Computed values

r2SCAN gives LuKP2O7 in P21/c an elastic constant (C44) of 16.0 GPa, an elastic constant (C55) of 17.3 GPa, an elastic constant (C66) of 56.5 GPa, an elastic constant (C15) of 7.7 GPa, an elastic constant (C25) of 6.1 GPa and an elastic constant (C35) of -10.9 GPa. r2SCAN+rVV10 and r2SCAN gives NbAg3Te4 in P-43m an elastic constant (C11) of 45.2 GPa, an elastic constant (C12) of 12.5 GPa and an elastic constant (C44) of 8.6 GPa. r2SCAN gives BaPt2Al3 in Cmcm an elastic constant (C44) of 61.0 GPa, an elastic constant (C55) of 50.2 GPa and an elastic constant (C66) of 48.1 GPa. r2SCAN+U predicts that CuCo3P4O16 in Pm has an elastic constant (C11) of 107 GPa, an elastic constant (C12) of 1.7 GPa, an elastic constant (C13) of 44.9 GPa, an elastic constant (C22) of 191 GPa, an elastic constant (C23) of 1.5 GPa and an elastic constant (C33) of 139 GPa. r2SCAN predicts that CuRbCl3 in C2/c has an elastic constant (C11) of 30.3 GPa, an elastic constant (C12) of 10.4 GPa, an elastic constant (C13) of 7.5 GPa, an elastic constant (C22) of 32.3 GPa, an elastic constant (C23) of 6.9 GPa and an elastic constant (C33) of 32.0 GPa. r2SCAN predicts that Y6GeAs5 in C2/m has an elastic constant (C11) of 138 GPa, an elastic constant (C12) of 43.0 GPa, an elastic constant (C13) of 57.1 GPa, an elastic constant (C22) of 138 GPa, an elastic constant (C23) of 58.0 GPa and an elastic constant (C33) of 122 GPa. r2SCAN predicts that KSbB2O6 in Cc has an elastic constant (C46) of 35.9 GPa. r2SCAN predicts that Al3FeY in Pnma has an elastic constant (C44) of 83.3 GPa, an elastic constant (C55) of 50.4 GPa and an elastic constant (C66) of 72.8 GPa.